Formula, Space group, Theory, Remark, Result
BaCdGa₄O₈, Imm2, HSE06, -, total spin moment 0.00 μB/formula unit
SrCe₂Se₄, I4̄2d, r²SCAN, the magnetic order is undecided, total magnetic moment 0.00 μB/formula unit